Calculations on Cr(BF4)2 (space group C2/c) (at 300 K) with r2SCAN+U yield a κ_lat (grain size 100 nm) of 0.93 W m-1 K-1, a lattice component of thermal diffusivity of 0.41 mm²/s and an isochoric volumetric heat capacity of 2.35 MJ/(m³ K). With r²SCAN, we obtain for Na4RuH6 (space group R-3c) (at 300 K) a κ_lat (grain size 100 nm) of 2.5 W m-1 K-1, an isochoric volumetric heat capacity of 1.99 MJ/(m³ K) and a mode-heat-capacity-weighted average anharmonic linewidth as a percentage of frequency of 3.2.